Calculated properties

1. tetragonal Ag2HgSnS4 (space group I-42m, no. 121): r2SCAN+rVV10 rms atomic displacement of silver per Cartesian direction at 0 K 0.061 Å, rms atomic displacement of mercury per Cartesian direction at 0 K 0.049 Å, rms atomic displacement of tin per Cartesian direction at 0 K 0.041 Å, rms atomic displacement of sulfur per Cartesian direction at 0 K 0.057 Å
2. Ti2S (space group Pnnm): r2SCAN rms atomic displacement of titanium per Cartesian direction at 0 K 0.040 Å, rms atomic displacement of sulfur per Cartesian direction at 0 K 0.044 Å
3. NaGaCr2O8 (space group C2/m): r2SCAN rms atomic displacement of sodium per Cartesian direction at 0 K 0.072 Å, rms atomic displacement of gallium per Cartesian direction at 0 K 0.040 Å, rms atomic displacement of chromium per Cartesian direction at 0 K 0.040 Å, rms atomic displacement of oxygen per Cartesian direction at 0 K 0.064 Å
4. hexagonal Ti5Si3 (pentatitanium trisilicide) (space group P63/mcm, no. 193): r2SCAN rms atomic displacement of titanium per Cartesian direction at 0 K 0.041 Å, rms atomic displacement of silicon per Cartesian direction at 0 K 0.047 Å
5. monoclinic AgAuS4 (space group P2/c, no. 13): r2SCAN rms atomic displacement of silver per Cartesian direction at 0 K 0.052 Å, rms atomic displacement of gold per Cartesian direction at 0 K 0.035 Å, rms atomic displacement of sulfur per Cartesian direction at 0 K 0.053 Å
6. triclinic Ca2V2O7 (calcium pyrovanadate) (space group P-1, no. 2): r2SCAN rms atomic displacement of calcium per Cartesian direction at 0 K 0.051 Å, rms atomic displacement of vanadium per Cartesian direction at 0 K 0.039 Å, rms atomic displacement of oxygen per Cartesian direction at 0 K 0.062 Å
7. monoclinic Ca3CuRhO6 (space group C2/c, no. 15): r2SCAN rms atomic displacement of calcium per Cartesian direction at 0 K 0.048 Å, rms atomic displacement of copper per Cartesian direction at 0 K 0.041 Å, rms atomic displacement of rhodium per Cartesian direction at 0 K 0.030 Å, rms atomic displacement of oxygen per Cartesian direction at 0 K 0.058 Å
8. MnVSbO6 (space group Pbcn): r2SCAN+U rms atomic displacement of manganese per Cartesian direction at 0 K 0.043 Å, rms atomic displacement of vanadium per Cartesian direction at 0 K 0.036 Å, rms atomic displacement of antimony per Cartesian direction at 0 K 0.028 Å, rms atomic displacement of oxygen per Cartesian direction at 0 K 0.054 Å
9. orthorhombic YBiO3 (space group Pnma, no. 62): r2SCAN rms atomic displacement of yttrium per Cartesian direction at 0 K 0.036 Å, rms atomic displacement of bismuth per Cartesian direction at 0 K 0.032 Å, rms atomic displacement of oxygen per Cartesian direction at 0 K 0.061 Å
10. monoclinic BaCuMgF7 (space group P21/c, no. 14): r2SCAN rms atomic displacement of barium per Cartesian direction at 0 K 0.038 Å, rms atomic displacement of copper per Cartesian direction at 0 K 0.038 Å, rms atomic displacement of magnesium per Cartesian direction at 0 K 0.051 Å, rms atomic displacement of fluorine per Cartesian direction at 0 K 0.062 Å
11. Li3AlN2 (space group Ia-3): r2SCAN rms atomic displacement of lithium per Cartesian direction at 0 K 0.076 Å, rms atomic displacement of aluminum per Cartesian direction at 0 K 0.042 Å, rms atomic displacement of nitrogen per Cartesian direction at 0 K 0.052 Å
12. tetragonal Nb4CoNi (space group I422, no. 97): r2SCAN rms atomic displacement of niobium per Cartesian direction at 0 K 0.036 Å, rms atomic displacement of cobalt per Cartesian direction at 0 K 0.039 Å, rms atomic displacement of nickel per Cartesian direction at 0 K 0.038 Å